GaAsO3 (Cm) was studied in r²SCAN, where its E_hull equals 86 meV atom⁻¹, its cohesive energy E_c equals 4.44 eV/atom and its theoretical density equals 5.13 g cm⁻³.
AlGaMg6 (P4/mmm) was studied in PET-MAD-S 1.6 (machine-learned potential) (remark: without LO-TO splitting), where its highest-frequency Γ mode without LO–TO splitting equals 280 cm⁻¹.
Within r²SCAN, MgCu8Ga3 (P3m1) is found to have an interband ε_2 at 3 eV of 11 and an interband ε_2 at 5 eV of 6.3.
Cu2K2SeTe (P-6m2) was studied in PET-MAD-S 1.6 (machine-learned potential), where its mean atomic volume equals 26.5 Å³ per atom.
Within HSE, HgAg2SiTe2Se2(100) (C2) (Ag termination above Te, from the bulk band edges) is found to have a surface ionization potential (IP) of 5.19 eV.
Within r²SCAN, SbO2F (C2/c) is found to have a high-frequency dielectric constant ε_∞ of 3.64, an ionic contribution to the dielectric constant of 7.06, a refr. index of 1.91, an optical anisotropy Δn of 0.277, a sub-bandgap reflectance of 0.097 and an electronic dipole polarizability of 5.62 Å³ per formula unit.
Within HISS, Ti3CN2(001) (Cmcm) (8.5 Å film) is found to have an electron work function of 2.93 eV.
Within optB88-vdW, AgPd2RhSc4(10-10) (R-3m) (6.7 Å film) (remark: doubtful: it includes the strain energy of another functional's geometry) is found to have a surface formation energy of 1.51 J/m².
Conduction-band electrons in TaAlS4 (P2/m) was studied in HSE06+SOC, where its Seebeck coefficient at 900 K and a carrier concentration of 1e+18 cm⁻³ equals -210 uV/K, its Seebeck coefficient at 900 K and a carrier concentration of 1e+19 cm⁻³ equals -359 uV/K, its Seebeck coefficient at 900 K and a carrier concentration of 1e+20 cm⁻³ equals -230 uV/K and its Seebeck coefficient at 900 K and a carrier concentration of 1e+21 cm⁻³ equals -73 uV/K.
Be2CdS2Se (C222) was studied in r²SCAN, where its lowest ω_opt(Γ) (< 0 if imaginary) equals 37.42 cm⁻¹, its mean high-frequency relative permittivity equals 7.025 and its static refractive index n(0) averaged over directions equals 2.651.
Within r²SCAN, Pd2YMg2 (I4/mmm) is found to have a lowest ω_opt(Γ) (< 0 if imaginary) of 90.55 cm⁻¹.
Within r²SCAN, EuK3Ge2O7 (P6_3/mmc) is found to have a net spin moment of 0.46 μB per atom.